First-principles data

Formula; Space group; System; Theory; Result
2H-WS₂; P6₃/mmc, no. 194; isolated sheet, layer count 3; rev-vdW-DF2; cleavage energy E_cl 0.4 J m-2
SrPdAs2; Pmmm; -; r2SCAN+rVV10; computed bandgap 0.0 eV
hexagonal RaPt; P6₃/mmc, no. 194; -; r²SCAN; "crystallographic density D_x 10.76 g/cm3; formation energy with respect to competing phases -39 meV atom⁻¹; E_coh 4.33 eV per atom; total density of states (TDOS) at E_F 0.22 per eV per atom"
orthorhombic LaNiGa₂; Cmmm, no. 65; -; r2SCAN+rVV10; formation enthalpy -0.7 eV per atom